HSE06+D3 predicts that In2Ga2S3Se [P3m1] (at 4.5 GPa) has a ΔV/V of -11.07 %. r2SCAN meta-GGA gives ordered Sn₀.₂₅Si₀.₂₅Ge₀.₅ [P4̄m2, no. 115] (at p = 2 GPa) a ΔV/V of -2.764 %.